First-principles data

r2SCAN gives Y4FeAg in No. 15 a partial DOS of Y 4d states at EF per eV and Y atom of 0.92, a partial DOS of Fe 3d states at EF per eV and Fe atom of 0.94 and a partial DOS of Ag 4d states at EF per eV and Ag atom of 0.058.
r²SCAN+U predicts that BiCu2F8 in No. 23 has a partial DOS of Bi 6s states at EF per eV and Bi atom of 0.35, a partial DOS of Bi 6p states at EF per eV and Bi atom of 0.001, a partial DOS of Cu 3d states at EF per eV and Cu atom of 0.044 and a partial DOS of F 2p states at EF per eV and F atom of 0.096.
r2SCAN predicts that AuGeSi in No. 38 has a partial DOS of Au 5d states at EF per eV and Au atom of 0.032, a partial DOS of Ge 4s states at EF per eV and Ge atom of 0.041, a partial DOS of Ge 4p states at EF per eV and Ge atom of 0.17 and a partial DOS of Si 3p states at EF per eV and Si atom of 0.12.
r2SCAN gives RhPd2Pt6 in No. 12 a partial DOS of Rh 4d states at EF per eV and Rh atom of 1.70, a partial DOS of Pd 4d states at EF per eV and Pd atom of 1.09 and a partial DOS of Pt 5d states at EF per eV and Pt atom of 1.25.
r2SCAN gives Zr6O in No. 162 a partial DOS of Zr 4d states at EF per eV and Zr atom of 0.59 and a partial DOS of O 2p states at EF per eV and O atom of 0.020.
r2SCAN gives LaYCo2Ge2C in No. 8 a partial DOS of C 2p states at EF per eV and C atom of 0.18.
r2SCAN gives MgZrCoNi in No. 216 a partial DOS of Zr 4d states at EF per eV and Zr atom of 0.57, a partial DOS of Co 3d states at EF per eV and Co atom of 0.20 and a partial DOS of Ni 3d states at EF per eV and Ni atom of 0.35.
r2SCAN gives Ta2Cr4Zn3N3 in No. 15 a partial DOS of Ta 5d states at EF per eV and Ta atom of 0.40, a partial DOS of Cr 3d states at EF per eV and Cr atom of 0.77, a partial DOS of Zn 3d states at EF per eV and Zn atom of 0.012 and a partial DOS of N 2p states at EF per eV and N atom of 0.062.
r²SCAN+U gives NiRhAsO6 in No. 163 a partial DOS of Ni 3d states at EF per eV and Ni atom of 0.023, a partial DOS of Rh 4d states at EF per eV and Rh atom of 0.50, a partial DOS of As 4s states at EF per eV and As atom of 0.011, a partial DOS of As 4p states at EF per eV and As atom of 0.007 and a partial DOS of O 2p states at EF per eV and O atom of 0.11.
r2SCAN gives Ba2AgZn3In4 in No. 115 a partial DOS of Ba 5d states at EF per eV and Ba atom of 0.65, a partial DOS of Ag 4d states at EF per eV and Ag atom of 0.068, a partial DOS of Zn 3d states at EF per eV and Zn atom of 0.010, a partial DOS of In 5s states at EF per eV and In atom of 0.056 and a partial DOS of In 5p states at EF per eV and In atom of 0.61.
r2SCAN gives Ca4MgAu in F-43m a partial DOS of Ca 3d states at EF per eV and Ca atom of 0.75 and a partial DOS of Au 5d states at EF per eV and Au atom of 0.036.
r²SCAN+rVV10 gives HgGaSbTe in R3m a partial DOS of Te 5p states at EF per eV and Te atom of 0.005.
r²SCAN+rVV10 predicts that ScZrTe3 in No. 12 has a partial DOS of Sc 3d states at EF per eV and Sc atom of 0.62, a partial DOS of Zr 4d states at EF per eV and Zr atom of 1.39, a partial DOS of Te 5s states at EF per eV and Te atom of 0.002 and a partial DOS of Te 5p states at EF per eV and Te atom of 0.11.
r²SCAN+rVV10 gives Ba2TiAs3 in No. 63 a partial DOS of Ba 5d states at EF per eV and Ba atom of 0.11, a partial DOS of Ti 3d states at EF per eV and Ti atom of 1.01, a partial DOS of As 4s states at EF per eV and As atom of 0.006 and a partial DOS of As 4p states at EF per eV and As atom of 0.12.
r2SCAN predicts that Co3Rh in No. 221 has a partial DOS of Co 3d states at EF per eV and Co atom of 0.72 and a partial DOS of Rh 4d states at EF per eV and Rh atom of 0.62.
r2SCAN gives Y12Co5Sb in No. 71 a partial DOS of Y 4d states at EF per eV and Y atom of 0.49, a partial DOS of Co 3d states at EF per eV and Co atom of 0.41, a partial DOS of Sb 5s states at EF per eV and Sb atom of 0.011 and a partial DOS of Sb 5p states at EF per eV and Sb atom of 0.13.
r2SCAN gives Zr3Rh2Ga4 in P-6 a partial DOS of Zr 4d states at EF per eV and Zr atom of 0.66, a partial DOS of Rh 4d states at EF per eV and Rh atom of 0.25, a partial DOS of Ga 4s states at EF per eV and Ga atom of 0.018 and a partial DOS of Ga 4p states at EF per eV and Ga atom of 0.23.
r²SCAN+U predicts that Cu2SbF8 in No. 12 has a partial DOS of Cu 3d states at EF per eV and Cu atom of 0.71, a partial DOS of Sb 5s states at EF per eV and Sb atom of 0.015, a partial DOS of Sb 5p states at EF per eV and Sb atom of 0.003 and a partial DOS of F 2p states at EF per eV and F atom of 0.030.
r2SCAN predicts that LiLaTl2 in No. 225 has a partial DOS of La 5d states at EF per eV and La atom of 0.42, a partial DOS of La 4f states at EF per eV and La atom of 0.17, a partial DOS of Tl 6s states at EF per eV and Tl atom of 0.064 and a partial DOS of Tl 6p states at EF per eV and Tl atom of 0.35.
r2SCAN predicts that NdMg2 in Fd-3m has a partial DOS of Nd 5d states at EF per eV and Nd atom of 1.94.
r2SCAN gives PdCu4Au5 in No. 123 a partial DOS of Pd 4d states at EF per eV and Pd atom of 0.34, a partial DOS of Cu 3d states at EF per eV and Cu atom of 0.10 and a partial DOS of Au 5d states at EF per eV and Au atom of 0.088.
r2SCAN gives Ti5Ta2Nb in Fmm2 a partial DOS of Ti 3d states at EF per eV and Ti atom of 1.11, a partial DOS of Ta 5d states at EF per eV and Ta atom of 0.89 and a partial DOS of Nb 4d states at EF per eV and Nb atom of 1.06.
r2SCAN predicts that NbNiPt2 in No. 59 has a partial DOS of Nb 4d states at EF per eV and Nb atom of 0.51, a partial DOS of Ni 3d states at EF per eV and Ni atom of 0.67 and a partial DOS of Pt 5d states at EF per eV and Pt atom of 0.22.
r2SCAN predicts that Mn6AlSi in P4/mmm has a partial DOS of Mn 3d states at EF per eV and Mn atom of 0.62, a partial DOS of Al 3p states at EF per eV and Al atom of 0.17 and a partial DOS of Si 3p states at EF per eV and Si atom of 0.097.